Calculated properties

formula  space group  theory  n-type DOS effective mass [m0]  electron effective density of states (Nc) at 300 K [cm⁻³]  E_CB2 − E_CB1 [eV]  hole effective mass mh* [m0]  valence-band density-of-states effective mass [m0]  Nv at 300 K [cm⁻³]
Li3CuO2  Ibam, No. 72  r²SCAN  1.3  3.8e+19  0.06  0.94  1.2  3.1e+19
CaGa2O4  Pna21  r²SCAN  0.37  5.7e+18  1.69  14  15  1.4e+21
kononovite (NaMg(SO4)F)  -  r²SCAN  0.52  9.3e+18  2.45  9.4  11  8.7e+20
KAgSrCl4  P2_1/m, No. 11  r2SCAN+rVV10  0.48  8.3e+18  1.43  2.3  6.1  3.8e+20